compound, space group, method, result
YMg30CrO32, P4/mmm, r2SCAN+U, convex hull distance ΔE_hull 81 meV per atom; DOS at EF 0.03 per eV per atom; bare Sommerfeld coefficient 5.1 mJ/(mol K²); theoretical density 3.73 g/cm^3
SrBrCl, F-43m, PET-OMAD-S (machine-learned potential), αV/3 (300 K) 27.47 ppm/K; average Grüneisen parameter at 300 K 2.069; Cp at 300 K 76.71 J/(mol K); standard entropy at 298.15 K 131.34 J/(mol K)